Q: What does r2SCAN+rVV10 give for K<sub>5</sub>Ti<sub>6</sub>Te<sub>12</sub> (Pm) (remark: the magnetic order is undecided)?
A: The total spin moment per formula unit is 5.00 μB.

Task: estimate the DFT-r2SCAN result for copper gallium oxide (CuGaO<sub>2</sub>) (P-6m2).
Answer: total spin moment per formula unit 0.00 μB

Task: estimate the DFT-r2SCAN result for Ag2ZnSiO4 (C2221).
Answer: total spin moment per formula unit 0.00 μB

Q: What does DFT-r2SCAN give for tristrontium silicate (Sr<sub>3</sub>SiO<sub>5</sub>) (P4/ncc)?
A: The total spin moment per formula unit is 0.00 μB.